Rh3SbTe2 (Cmcm); r²SCAN+rVV10; shear modulus of elasticity 48 GPa; E 129 GPa
TiMo2 (Cmcm); PBEsol; lowest ω_opt(Γ) (< 0 if imaginary) 152.8 cm⁻¹
CuTi2O2(PO4)2 (P21/c); r2SCAN; vibrational Helmholtz energy A_vib at 50 K 89 meV atom⁻¹; vibrational Helmholtz energy A_vib at 100 K 88 meV atom⁻¹; vibrational Helmholtz energy A_vib at 200 K 81 meV atom⁻¹; vibrational Helmholtz energy A_vib at 298 K 67 meV atom⁻¹; vibrational Helmholtz energy A_vib at 600 K -5 meV atom⁻¹; vibrational Helmholtz energy A_vib at 1000 K -153 meV atom⁻¹
CeFeSi (P4/nmm); r2SCAN; Fermi-level DOS projected onto Ce 5d orbitals (per eV per Ce atom) 0.59; Fermi-level DOS projected onto Ce 4f orbitals (per eV per Ce atom) 1.21; Fermi-level DOS projected onto Fe 3d orbitals (per eV per Fe atom) 0.59; Fermi-level DOS projected onto Si 3p orbitals (per eV per Si atom) 0.19
(11-22) Hf₃Ti₂Al₃ surface (P6₃/mcm); r2SCAN; specific surface energy 2.02 J/m2
Fe₄CoSn₂ (R-3m); r2SCAN (remark: doubtful: it includes the strain energy of another functional's geometry); E_form 0.11 eV per atom
barium magnesium orthosilicate (P6₃), hole carriers; HSE06+SOC (remark: The holes are so heavy that they may hop rather than move in bands, which the calculation assumes); S (900 K, doping 1e+18 cm⁻³) 878 μV/K; S (900 K, doping 1e+19 cm⁻³) 679 μV/K; S (900 K, doping 1e+20 cm⁻³) 481 μV/K; S (900 K, doping 1e+21 cm⁻³) 284 μV/K
Hf₃FeGa₃ (C2/m); r2SCAN; volume 17.5 Å3/atom